DFT results

[r²SCAN] ScRhTe (F-43m): relative total energy ΔE of the PbFCl-type polymorph = 220 meV per atom